compound & space group & method & result \\
\hline
NaSrAuHgAs2 & Pmma & r²SCAN+rVV10 & volume of the conventional unit cell 294.0 Å³; number of formula units Z 2 \\
GaAl5P5As & Cm & PET-OMat-S (machine-learned potential) & volume of the conventional unit cell (Z = 2) 511.2 Å³ \\
Remeika phase La3Rh4Sn13 & - & r2SCAN & volume of the conventional unit cell 943.6 Å³; number of formula units Z 2; volume per atom 23.59 Å³ \\
niobium & Fddd & PET-OMAD-S (machine-learned potential) & volume of the conventional unit cell (8 atoms) 142.5 Å³ \\
YLuO4 & C2/m & MACE-MPA-0 (machine-learned potential) & volume of the conventional unit cell 305.6 Å³; number of formula units Z 4 \\
Al2NP & P3m1 & PBE+D3(BJ) & volume of the conventional unit cell (Z = 1) 59.60 Å³ \\
Sr2GeN2 & Cmce & r2SCAN & volume of the conventional unit cell (40 atoms) 752.0 Å³ \\
Nb2Si3C5 & R3m & MACE-MPA-0 (machine-learned potential) & volume of the conventional unit cell (hexagonal axes) 358.1 Å³; number of atoms in the cell 30 \\
Ti6AlSi & P-6m2 & r2SCAN & volume of the conventional unit cell 127.9 Å³; number of formula units Z 1; volume per atom 15.99 Å³ \\
Sr2Pt4ZnAs3 & P-4m2 & r2SCAN & volume of the conventional unit cell 197.5 Å³; number of formula units Z 1 \\
Cd2ZnBr6 & P-3m1 & PBE+D3(BJ) & volume of the conventional unit cell (9 atoms) 249.9 Å³ \\
MgCu5S5Se & P3m1 & SevenNet-l3i5 (machine-learned potential) & volume of the conventional unit cell 225.7 Å³; number of atoms in the cell 12 \\